r2SCAN+rVV10 predicts that K$_{3}$ReO$_{4}$ (I$\bar{4}$2m, no. 121) has a bulk modulus of 40 GPa.

DFT-PBE predicts that L12 InPt$_{3}$ has a bulk modulus of 198 GPa.

DFT-PBE gives B2 IrAl (under an applied pressure of 5 GPa) a bulk modulus of 252 GPa.

DFT-PBEsol predicts that NaCl-type scandium antimonide has a bulk modulus of 73 GPa. When it is measured, the bulk modulus is 58 GPa.

r2SCAN+rVV10 predicts that BiGeTe$_{3}$ (R$\bar{3}$, no. 148) has a bulk modulus of 24 GPa.

DFT-r2SCAN gives La4Ni7Sn8 (P-42m) a bulk modulus of 91 GPa.

DFT-PBEsol predicts that rock-salt potassium bromide has a bulk modulus of 16 GPa. In the lab, it shows a bulk modulus of 14.8 GPa (NaCl structure, 298 K, adiabatic).

DFT (LDA) predicts that rock-salt lanthanum monotelluride (Fm$\bar{3}$m, no. 225) has a bulk modulus of 67 GPa. Measurements on LaTe (Fm-3m) find a bulk modulus of 60.6 GPa.

DFT-PBEsol predicts that Li8I7Cl (Fm-3m) has a bulk modulus of 24 GPa.

PET-OMAD-S (machine-learned potential) predicts that TaNb$_{3}$BiAsP$_{2}$ (Pm, no. 6) (superlattice, 2/2 stacking) has a bulk modulus of 161 GPa.

DFT-r2SCAN gives rock-salt calcium sulfide a bulk modulus of 61 GPa. When it is measured, the bulk modulus is 56.7 GPa (oldhamite, isothermal, high-pressure XRD).

rev-vdW-DF2 predicts that graphite (C) (P63/mmc) has a bulk modulus of 160 GPa. Experimentally, it has a bulk modulus of 33 GPa (graphite, 298 K).